Crystal & Space group & System & Theory & Result \\
\hline
BFO$_{3}$Pb$_{2}$ & P6$_{3}$/m, no. 176 & - & r2SCAN meta-GGA & vibrational Helmholtz energy A$_{vib}$ at 50 K 68 meV atom⁻¹; vibrational Helmholtz energy A$_{vib}$ at 100 K 64 meV atom⁻¹; vibrational Helmholtz energy A$_{vib}$ at 200 K 47 meV atom⁻¹; vibrational Helmholtz energy A$_{vib}$ at 298 K 22 meV atom⁻¹; vibrational Helmholtz energy A$_{vib}$ at 600 K -90 meV atom⁻¹; vibrational Helmholtz energy A$_{vib}$ at 1000 K -292 meV atom⁻¹ \\
IrMg$_{8}$Zn$_{2}$ & Imm2, no. 44 & - & r2SCAN meta-GGA & density 4.05 g/cm³ \\
K3Na2RhF9 & C2/m & - & r2SCAN meta-GGA & calculated min. direct gap 0.25 eV \\
Ba$_{3}$O$_{9}$Sc$_{4}$ & R$\bar{3}$, no. 148 & - & HSE06 hybrid DFT & calculated band gap 5.09 eV \\
S$_{3}$V & P2$_{1}$/m, no. 11 & - & r²SCAN+D4 & density 3.41 g/cm³; ΔE vs. competing phases 27 meV atom⁻¹ \\
SeSr$_{4}$Te$_{3}$ & P2/c, no. 13 & - & r²SCAN + SOC & SOC-corrected r2SCAN band gap 1.92 eV \\
MgNi$_{3}$O$_{6}$ & C2/m, no. 12 & - & r2SCAN meta-GGA & cell volume per atom 10.1 Å³/atom \\
O$_{2}$Sc$_{2}$Se & P$\bar{3}$m1, no. 164 & - & r2SCAN meta-GGA & energy offset between the first and second valence bands 0.00 eV \\
L21 AlNi$_{2}$Ta & - & - & r2SCAN meta-GGA & cell volume per atom 13.1 Å³/atom \\
Cl$_{6}$K$_{2}$MgPu & P2$_{1}$/c, no. 14 & - & r²SCAN+U & hull distance 29 meV atom⁻¹; density 3.34 g/cm³ \\
AcAgSrTe$_{3}$ & P2$_{1}$/m, no. 11 & - & r²SCAN+rVV10 & hull distance 53 meV atom⁻¹; cohesive energy 4.21 eV/atom; density 6.29 g/cm³; ΔE$_{f}$ with SOC -1.463 eV/atom \\
P$_{2}$S$_{6}$Ti & Fdd2, no. 43 & at 600 K & r2SCAN meta-GGA & 3rd-order/2nd-order force ratio in percent for thermal displacements with classical statistics 24; percentage contribution of four-phonon processes to the scattering of heat-carrying phonons 29; off-diagonal contribution to lattice thermal conductivity in percent 20 \\
HInK$_{2}$O$_{11}$Si$_{4}$ & P2$_{1}$/m, no. 11 & - & r²SCAN shifted to the HSE06 gap & threshold energy for direct absorption of 1 per micrometer 6.45 eV; calculated optical absorption onset relative to E$_{g}$ 0.45 eV; threshold energy for direct absorption of 10 per micrometer 7.39 eV; coefficient of direct absorption for 589 nm light 0.00 per μm; theoretical maximum power conversion efficiency of a 0.5 μm thick solar cell from direct absorption 0.0 % \\
IrNi$_{2}$Sc$_{4}$ & R$\bar{3}$m, no. 166 & - & r2SCAN meta-GGA & imaginary part of the interband dielectric function at 0.5 eV 51; imaginary part of the interband dielectric function at 0.75 eV 55; imaginary part of the interband dielectric function at 1 eV 37; imaginary part of the interband dielectric function at 1.25 eV 24; imaginary part of the interband dielectric function at 1.5 eV 18; imaginary part of the interband dielectric function at 2 eV 12 \\
Ba2CuO2F2 & I4/mmm & at 300 K & r2SCAN meta-GGA & median mean free path Λ of thermal energy carriers 7.9 nm; median group speed of heat-conducting phonon modes 2.5 km/s; median phonon lifetime (heat-carrying modes) 3.8 ps \\
NiTiTe4 & P2/c & - & r²SCAN+rVV10 & density 6.62 g/cm³; ΔE vs. competing phases 65 meV atom⁻¹; cohesive energy 3.78 eV/atom; electronic DOS g(E$_{F}$) 0.49 per eV per atom \\